DFT results

With r²SCAN+rVV10, we obtain for Cs2S5 in P212121 a conventional cell volume of 874.4 Å³ and a number of atoms in the cell of 28.
Calculations on Hf2ZrCo in #36 with DFT-HSE06 yield a unit cell volume of 312.4 Å³ and a number of atoms in the cell of 16.
With MACE-MPA-0 (machine-learned potential), we obtain for Si2GeSn in #156 a unit cell volume of 98.06 Å³, a number of formula units Z of 1 and a volume per atom of 24.52 Å³.
Calculations on LiBeAs in #129 with DFT-r2SCAN yield a unit-cell volume of 86.52 Å³ and a number of atoms in the cell of 6.
Calculations on InTe in P63/mmc with r²SCAN+D3(BJ) yield a conventional cell volume of 288.6 Å³, a number of atoms in the cell of 8 and a volume per atom of 36.07 Å³.
Calculations on Ba4CaMgH12 in #164 with PBE0 yield a unit cell volume (Z = 1) of 270.4 Å³.
Calculations on CsBaAu4 in #191 with DFT-r2SCAN yield a volume of the unit cell of 185.7 Å³ and a number of formula units Z of 1.
Calculations on SnGe2S3 in #123 with SevenNet-0 (machine-learned potential) yield a unit cell volume (12 atoms) of 264.8 Å³.
Calculations on SrAg2GeS3Se in P2 with PET-MAD-S 1.6 (machine-learned potential) yield a cell volume (16 atoms) of 374.7 Å³.
Calculations on KCu3Te2 in #12 with DFT-r2SCAN yield a cell volume V of 565.4 Å³, a number of formula units Z of 4 and a volume per atom of 23.56 Å³.
With DFT (LDA), we obtain for TiVSi4 in #38 a unit cell volume (12 atoms) of 157.0 Å³.
With r²SCAN+SOC, we obtain for VWCN in #156 a unit cell volume (4 atoms) of 38.28 Å³.
With DFT-r2SCAN, we obtain for Nb2Ru in #140 a conventional cell volume (Z = 4) of 206.7 Å³.
With MACE-MPA-0 (machine-learned potential), we obtain for AgIn3As2S2 in #115 a unit cell volume (Z = 1) of 221.1 Å³.
With DFT-r2SCAN, we obtain for La4CoIr in #65 a cell volume V (Z = 2) of 386.3 Å³ and a volume per atom of 32.19 Å³.
Calculations on iron palladium in #141 with DFT-r2SCAN yield a cell volume V (Z = 4) of 110.1 Å³ and a volume per atom of 13.76 Å³.